Compound  Symmetry  Functional  Remark  Result
LaPt2Au2  Immm, No. 71  PET-MAD-S 1.6 (machine-learned potential)  doubtful: it relaxed to a cell whose proportions differ from the given one's by over 8%  unit cell volume 203.6 Å³; number of atoms in the cell 10
NaInCl2  R-3m, No. 166  r2SCAN+rVV10  -  unit cell volume (hexagonal axes, 12 atoms) 311.6 Å³